1. RbNpSn2Br8 [P2/m]: r²SCAN+rVV10 hole mass along an axis tilted 15° from [101] 2.7 m₀, hole mass along an axis tilted 16° from [10−1] 18 m₀